Simulation summary

r²SCAN run on LiTmS2 (R-3m, #166) finished: unit cell volume (hexagonal axes, Z = 3) = 236.1 Å³, volume per atom = 19.68 Å³
r²SCAN run on CsZr2V3O12 (P2_13, #198) finished: unit cell volume = 1261 Å³, number of atoms in the cell = 72